Computed values

HfCu2Si2 (space group I4/mmm) by PET-OMAD, quasi-harmonic to first order, at constant pressure, on a structure that the potential relaxed and DFT didn't -> heat capacity at constant pressure at 300 K by a learned potential 115.0 J/(mol K)
LaRh2Si2 (space group I4/mmm, No. 139) by PBEsol -> lowest optical-branch frequency at the BZ center (negative for an imaginary mode) 125.4 1/cm, average linear thermal expansion coefficient at 300 K 8.248 ppm/°C, Gruneisen gamma at 300 K 1.583, isobaric heat capacity at 300 K 115.65 J/(mol K), entropy at 298.15 K 142.75 J/(mol K)